Calculated properties

At the r²SCAN level, BaMoS4 (#88) shows a density of 3.49 g/cm³, an energy above competing phases of 137 meV/atom and a cohesive energy of 4.43 eV/atom.

At the r2SCAN+D4 level, AcBiTe (P4/nmm) shows a density of 8.90 g/cm³, an energy above competing phases of -90 meV/atom and a states at Fermi level of 0.09 per eV per atom.

At the r²SCAN level, LiMo4S8 (#160) shows a density of 4.52 g/cm³, an energy above competing phases of 60 meV/atom, a cohesive energy of 4.64 eV/atom and a states at Fermi level of 0.40 per eV per atom.

According to r²SCAN, fcc CoH has a density of 7.42 g/cm³ and a cohesive energy of 3.45 eV/atom.

At the r²SCAN level, SrAl2ThO6 (P4/mmm) shows a density of 7.29 g/cm³, an energy above competing phases of 41 meV/atom and a cohesive energy of 6.74 eV/atom.

According to r2SCAN+U, CuVF8 (#65) has a density of 3.68 g/cm³ and an energy above competing phases of 154 meV/atom.

At the r2SCAN+rVV10 level, SrPtAs2 (#63) shows a density of 7.79 g/cm³, an energy above competing phases of 103 meV/atom, a cohesive energy of 4.42 eV/atom and a states at Fermi level of 0.03 per eV per atom.

At the r2SCAN+D4 level, (C2N2SCl2)(Cl2) (P21/m) shows a density of 1.89 g/cm³ and an energy above competing phases of 207 meV/atom.

At the r²SCAN level, Sc3Zr2Pt3 (#193) shows a density of 9.50 g/cm³, an energy above competing phases of 55 meV/atom, a cohesive energy of 6.07 eV/atom and a states at Fermi level of 1.04 per eV per atom.

According to r²SCAN, Sr3Co2O6 (Immm) has a density of 5.35 g/cm³, an energy above competing phases of 26 meV/atom and a cohesive energy of 5.16 eV/atom.

According to r²SCAN, C14 Laves phase KAu2 (#194) has a density of 10.51 g/cm³, an energy above competing phases of -1 meV/atom, a cohesive energy of 2.90 eV/atom and a states at Fermi level of 0.23 per eV per atom.

At the r²SCAN level, VAuAl (#194) shows a density of 9.66 g/cm³, a cohesive energy of 4.29 eV/atom and a states at Fermi level of 0.60 per eV per atom.

According to r²SCAN, Zr5Si3N (#193) has a density of 6.04 g/cm³, an energy above competing phases of -4 meV/atom, a cohesive energy of 6.42 eV/atom and a states at Fermi level of 0.36 per eV per atom.

At the PBE level, GdLuN2 (R-3m) shows a density of 10.33 g/cm³, an energy above competing phases of 15 meV/atom, a cohesive energy of 6.25 eV/atom and a states at Fermi level of 0.03 per eV per atom.

According to r2SCAN+rVV10, Li2ZnGeO4 (#31) has a density of 4.24 g/cm³ and a cohesive energy of 4.62 eV/atom.

According to r2SCAN+rVV10, RbCuHfTe3 (#11) has a density of 6.38 g/cm³ and a cohesive energy of 4.10 eV/atom.

According to LDA, RbMoO3F (#10) has a density of 4.29 g/cm³.

At the PBEsol level, ThRhSi2 (#63) shows a density of 8.92 g/cm³ and a states at Fermi level of 0.42 per eV per atom.

At the r2SCAN+rVV10 level, Pb3S2F2 (R-3m) shows a density of 7.68 g/cm³, an energy above competing phases of 32 meV/atom and a cohesive energy of 3.92 eV/atom.

At the r2SCAN+rVV10 level, SrZnF4 (I41/a) shows a density of 4.49 g/cm³, an energy above competing phases of 22 meV/atom and a cohesive energy of 4.63 eV/atom.

At the r2SCAN+rVV10 level, hexagonal RbMnCl3 (#194) shows a density of 3.24 g/cm³, an energy above competing phases of -12 meV/atom and a cohesive energy of 3.63 eV/atom. In the lab, RbMnCl3 (P63/mmc) shows a density of 3.1 g/cm³ (hexagonal, hexagonal BaTiO3 type, immersion).

At the r²SCAN level, GdPd2Bi (#139) shows a density of 11.58 g/cm³, an energy above competing phases of 110 meV/atom, a cohesive energy of 4.36 eV/atom and a states at Fermi level of 0.26 per eV per atom.

At the PBEsol level, Sc3Ga3Al2O12 (#230) shows a density of 4.76 g/cm³.

According to r²SCAN, Sr2Ir5B4 (#69) has a density of 12.34 g/cm³, an energy above competing phases of 12 meV/atom, a cohesive energy of 6.44 eV/atom and a states at Fermi level of 0.38 per eV per atom.